Formula, Symmetry, System, Theory, Remark, Result
Hf2ON2, I4/mmm, interstitial O, r²SCAN with HSE06 band edges, further charges may be stable, emission FWHM at 300 K for hole capture in charge state -2 0.53 eV
orthorhombic Y2W3O12, Pbcn, interstitial Y, r²SCAN with HSE06 band edges, further charges may be stable, emission FWHM at 300 K for hole capture in charge state +2 0.81 eV
orthorhombic copper cadmium germanium selenide, -, Co dopant on a Cu site (Co_Cu), r²SCAN with HSE06 band edges, -, emission FWHM at 300 K for hole capture in charge state 0 0.20 eV
ordered Mg0.25Zn0.75Se, #215, Zn vacancy (V_Zn), r²SCAN with HSE06 band edges, -, "PL FWHM (300 K, electron capture, initial charge -1) 0.37 eV"
4H-silicon carbide, #186, "Fe dopant on a C site (Fe_C), Wyckoff site 2a, x = 0, y = 0, z = 0.19", DFT-HSE06, further charges may be stable, emission FWHM at 300 K for hole capture in charge state 0 0.47 eV
zinc-blende Ge0.5Si0.5, -, Ta interstitial (Ta_i), r²SCAN with HSE06 band edges, -, emission FWHM at 300 K for hole capture in charge state 0 0.20 eV
Ag3P11, #8, "N dopant on a P site (N_P), Wyckoff site 2a, x = 0.81, y = 0, z = 0.04", r²SCAN with HSE06 band edges, -, emission FWHM at 300 K for hole capture in charge state -2 0.31 eV
Ge(TeO3)2, #14, antisite Ge on the Te sublattice (Ge_Te), r²SCAN with HSE06 band edges, further charges may be stable, emission FWHM at 300 K for hole capture in charge state -1 0.69 eV
orthorhombic perovskite yttrium cobaltite, -, vanadium dopant on a Co site, r²SCAN with HSE06 band edges, -, emission FWHM at 300 K for hole capture in charge state 0 0.55 eV
MgGeTeO6, #163, F dopant on an O site (F_O), r²SCAN with HSE06 band edges, -, emission FWHM at 300 K for hole capture in charge state 0 0.81 eV
anatase titanium dioxide, #141, P interstitial (P_i), DD-RSH-CAM, -, emission FWHM at 300 K for hole capture in charge state +4 0.79 eV
niocalite (Ca7NbSi4O17F), -, "Al dopant on a Si site (Al_Si), Wyckoff site 2a, x = 0.03, y = 0.43, z = 0.45", r²SCAN with HSE06 band edges, -, "PL FWHM (300 K, electron capture, initial charge 0) 0.73 eV"
cubic Hf3N4, I-43d, Si on N's site, r²SCAN with HSE06 band edges, -, emission FWHM at 300 K for hole capture in charge state -1 0.37 eV
beta-copper(I) thiocyanate, #186, interstitial S (S_i), r²SCAN with HSE06 band edges, -, emission FWHM at 300 K for hole capture in charge state -1 0.49 eV
Ba2Al2O5, #74, "O vacancy (V_O), 4c site (0.25, 0.25, 0.25)", r²SCAN with HSE06 band edges, "further charges may be stable; The perfect crystal gains by a distortion that a defect or a carrier set off in another calculation, so it is probably unstable at 0 K, and these numbers are for the undistorted form; From another starting structure this defect rearranged the whole cell, so a lower form exists, its energies are upper limits, and its levels may be wrong", "PL FWHM (300 K, electron capture, initial charge +2) 0.73 eV"
Lu3B5O12, #53, "C dopant on an O site (C_O), Wyckoff position 4g (0.25, 0.66, 0.25)", r²SCAN with HSE06 band edges, further charges may be stable, "PL FWHM (300 K, electron capture, initial charge 0) 0.90 eV"
BaZn2(AsO4)2, P21/c, "Mo on As's site, site 4e at 0.45 0.7 0.07", r²SCAN with HSE06 band edges, -, emission FWHM at 300 K for hole capture in charge state 0 0.73 eV
Sr2Bi2O2Se3, #12, Eu dopant on a Bi site (Eu_Bi), r²SCAN with HSE06 band edges, -, "PL FWHM (300 K, electron capture, initial charge 0) 0.31 eV"
Ga7AlO12, P-1, "Pm on Ga's site, site 2i at 0.28 0.04 0.04", r²SCAN with HSE06 band edges, -, "PL FWHM (300 K, electron capture, initial charge +1) 0.68 eV"
alpha-lithium oxide, -, Zn dopant on a Li site (Zn_Li), r²SCAN with HSE06 band edges, -, emission FWHM at 300 K for hole capture in charge state 0 0.81 eV
K6Si2O7, #14, "O vacancy (V_O), 4e (0.43, 0.66, 0.63)", r²SCAN with HSE06 band edges, further charges may be stable, emission FWHM at 300 K for hole capture in charge state 0 0.72 eV
ordered Mg0.5Zn0.5Se, #8, "F dopant on a Se site (F_Se), Wyckoff site 2a, x = 0.68, y = 0, z = 0.55", r²SCAN+rVV10 with HSE06 band edges, -, emission FWHM at 300 K for hole capture in charge state -1 0.50 eV
ferroelectric LiNbO3, R3c, Ga on Li's site, r²SCAN with HSE06 band edges, further charges may be stable, emission FWHM at 300 K for hole capture in charge state +1 0.57 eV
K2Ca6Si4O15, P2/c, "Al on Si's site, site 4g at 0.22 0.21 0.24", r²SCAN with HSE06 band edges, -, "PL FWHM (300 K, electron capture, initial charge 0) 0.63 eV"
double perovskite NaCa2IO6, -, "Cl dopant on an O site (Cl_O), 4e (0.26, 0.73, 0.43)", r²SCAN with HSE06 band edges, -, emission FWHM at 300 K for hole capture in charge state 0 0.75 eV